{"formula": "InBaGeH", "sg": "P3m1", "xc": "strained cells' levels (r2SCAN, without spin-orbit coupling)", "hole deformation potential [eV]": 2.9}
{"formula": "Bi2TeS2", "sg": "R-3m", "xc": "strained cells' levels (r2SCAN, without spin-orbit coupling)", "hole deformation potential [eV]": 3.8}
{"formula": "VCu3Te4", "sg": "P-43m", "xc": "strained cells' levels (r2SCAN, without spin-orbit coupling)", "hole deformation potential [eV]": 0.9}
{"formula": "ZrBaN2", "sg": "P4/nmm", "xc": "strained cells' levels (r2SCAN, without spin-orbit coupling)", "hole deformation potential [eV]": 2.1}